Calculated properties

## monoclinic silver aluminum sulfide (Ag3AlS3) (P2_1/c, #14)
r2SCAN results
electric field gradient V_zz at Al: -1.34 ×10²¹ V/m²
electric field gradient asymmetry η at the aluminum nucleus: 0.96
magnitude of e²qQ/h at the Al site: 4.74 MHz
highest zero-field quadrupole resonance frequency of the Al nuclei: 1.26 MHz

## monoclinic Na4MgSi2Te6 (C2, #5)
r2SCAN+rVV10 results
electric field gradient V_zz at Mg: 0.47 ×10²¹ V/m²
electric field gradient asymmetry η at the magnesium nucleus: 0.17
magnitude of e²qQ/h at the Mg site: 2.24 MHz
highest zero-field quadrupole resonance frequency of the Mg nuclei: 0.668 MHz
electric field gradient V_zz at Si: -2.82 ×10²¹ V/m²
electric field gradient asymmetry η at the silicon nucleus: 0.02

## tetragonal Ta5W4Ru intermetallic (P4/mmm, #123)
r2SCAN results
electric field gradient V_zz at Ru: -6.52 ×10²¹ V/m²
electric field gradient asymmetry η at the ruthenium nucleus: 0.00
magnitude of e²qQ/h at the Ru site: 72.5 MHz
highest zero-field quadrupole resonance frequency of the Ru nuclei: 21.8 MHz

## Y2Pt3Si2 (Pbam)
r2SCAN results
electric field gradient V_zz at Y: 3.81 ×10²¹ V/m²
electric field gradient asymmetry η at the yttrium nucleus: 0.94
electric field gradient V_zz at Si: -1.95 ×10²¹ V/m²
electric field gradient asymmetry η at the silicon nucleus: 0.74

## monoclinic Ca2Zn2Ga3 intermetallic (C2/m, #12)
r2SCAN results
electric field gradient V_zz at Ca: 0.37 ×10²¹ V/m²
electric field gradient asymmetry η at the calcium nucleus: 0.26
magnitude of e²qQ/h at the Ca site: 0.366 MHz
highest zero-field quadrupole resonance frequency of the Ca nuclei: 0.078 MHz
electric field gradient V_zz at Zn: 3.02 ×10²¹ V/m²
electric field gradient asymmetry η at the zinc nucleus: 0.94

## rhombohedral calcium scandium tantalum nitride (Ca4ScTa3N8) (R-3m, #166)
r2SCAN results
electric field gradient V_zz at Sc: 0.81 ×10²¹ V/m²
electric field gradient asymmetry η at the scandium nucleus: 0.00
magnitude of e²qQ/h at the Sc site: 4.30 MHz
highest zero-field quadrupole resonance frequency of the Sc nuclei: 0.921 MHz
electric field gradient V_zz at Ta: 8.97 ×10²¹ V/m²
electric field gradient asymmetry η at the tantalum nucleus: 0.17

## tetragonal barium magnesium gold arsenide (Ba2MgAu3As4) (P-4m2, #115)
r2SCAN results
electric field gradient V_zz at Ba: 2.16 ×10²¹ V/m²
electric field gradient asymmetry η at the barium nucleus: 0.89
magnitude of e²qQ/h at the Ba site: 12.3 MHz
highest zero-field quadrupole resonance frequency of the Ba nuclei: 6.93 MHz
electric field gradient V_zz at Mg: -0.04 ×10²¹ V/m²

## triclinic RaZnP2O7 (P-1, #2)
r2SCAN results
electric field gradient V_zz at Ra: -15.5 ×10²¹ V/m²
electric field gradient asymmetry η at the radium nucleus: 0.58
electric field gradient V_zz at Zn: -5.64 ×10²¹ V/m²
electric field gradient asymmetry η at the zinc nucleus: 0.99
magnitude of e²qQ/h at the Zn site: 16.6 MHz
highest zero-field quadrupole resonance frequency of the Zn nuclei: 4.41 MHz

## orthorhombic ordered Cs0.5K0.5C (Pnma, #62)
r2SCAN results
electric field gradient V_zz at Cs: -3.92 ×10²¹ V/m²
electric field gradient asymmetry η at the cesium nucleus: 0.24
magnitude of e²qQ/h at the Cs site: 0.325 MHz
highest zero-field quadrupole resonance frequency of the Cs nuclei: 0.069 MHz
electric field gradient V_zz at K: -1.22 ×10²¹ V/m²
electric field gradient asymmetry η at the potassium nucleus: 0.54

## trigonal protactinium hafnium molybdenum oxide (PaHfMoO6) (P-31c, #163)
r2SCAN+U results
electric field gradient V_zz at Hf: 20.8 ×10²¹ V/m²
electric field gradient asymmetry η at the hafnium nucleus: 0.00
magnitude of e²qQ/h at the Hf site: 1696 MHz
highest zero-field quadrupole resonance frequency of the Hf nuclei: 363 MHz
electric field gradient V_zz at Mo: 1.84 ×10²¹ V/m²
electric field gradient asymmetry η at the molybdenum nucleus: 0.00

## tetragonal barium tantalum oxide (Ba2TaO4) (I4/mmm, #139)
r2SCAN results
electric field gradient V_zz at Ba: -3.74 ×10²¹ V/m²
electric field gradient asymmetry η at the barium nucleus: 0.00
magnitude of e²qQ/h at the Ba site: 21.3 MHz
highest zero-field quadrupole resonance frequency of the Ba nuclei: 10.7 MHz
electric field gradient V_zz at Ta: -8.26 ×10²¹ V/m²
electric field gradient asymmetry η at the tantalum nucleus: 0.00

## triclinic Cu3Au6Zn2 intermetallic (P-1, #2)
r2SCAN results
electric field gradient V_zz at Zn: 1.53 ×10²¹ V/m²
electric field gradient asymmetry η at the zinc nucleus: 0.23
magnitude of e²qQ/h at the Zn site: 4.51 MHz
highest zero-field quadrupole resonance frequency of the Zn nuclei: 1.34 MHz